Computed values

Q: What does PET-OMat, by classical dynamics at 300 K give for tetragonal ScNbGe (space group P4/nmm, No. 129) (temperature: 1600)?
A: The α_L(300 K) from MD with a universal MLIP is 10.8 10⁻⁶/K.